DFT results

Within r2SCAN, SrCaZn (No. 62) is found to have a unit-cell volume (12 atoms) of 439.9 Å³.

Ru₂As₂TeSe (No. 2) was studied in r2SCAN, where its unit-cell volume equals 227.1 Å³ and its number of formula units Z equals 2.

Within r2SCAN, La2Si (Pnma) is found to have a unit-cell volume of 363.4 Å³, a number of atoms in the cell of 12 and a volume per atom of 30.28 Å³.

Within PBEsol, NiBi (Cmcm) is found to have a unit-cell volume (8 atoms) of 146.1 Å³.

TaZr₂CN₂ (No. 44) was studied in PBEsol, where its unit-cell volume (12 atoms) equals 138.7 Å³.

Hf₄Zr₄Ir₄CoNi₃ (No. 215) was studied in HSE06, where its unit-cell volume (Z = 1) equals 271.8 Å³.

Within r2SCAN, Zr2HF (P-4m2) is found to have a unit-cell volume of 58.01 Å³ and a number of atoms in the cell of 4.

Ta₂WMo (No. 225) was studied in HSE06, where its unit-cell volume equals 265.6 Å³, its number of formula units Z equals 4 and its volume per atom equals 16.60 Å³.

TaTiW2Si4C8 (Cm) was studied in PET-OMAD-S (machine-learned potential), where its unit-cell volume equals 373.8 Å³ and its number of atoms in the cell equals 32.

Within SevenNet-0 (machine-learned potential), ZrTiMoPd (No. 216) is found to have a unit-cell volume of 276.3 Å³, a number of atoms in the cell of 16 and a volume per atom of 17.27 Å³.

Within PBEsol, NiCuSb₂ (No. 164) is found to have a unit-cell volume (4 atoms) of 71.56 Å³.

Within PBEsol, BaSrZr₂As₄O₁₆ (No. 12) is found to have a unit-cell volume of 746.9 Å³ and a number of formula units Z of 2.

Cs3NiF5 (P4/mbm) was studied in PBE+U, where its unit-cell volume (Z = 2) equals 427.0 Å³.

AuAlWO6 (Pmma) was studied in r2SCAN, where its unit-cell volume (Z = 2) equals 234.9 Å³.

Within PET-OMat-S (machine-learned potential), ZnSn₂ (No. 225) is found to have a unit-cell volume (Z = 4) of 309.8 Å³ and a volume per atom of 25.82 Å³.

RbNa2Tl3I6 (C2/m) was studied in r2SCAN+rVV10, where its unit-cell volume (24 atoms) equals 962.9 Å³.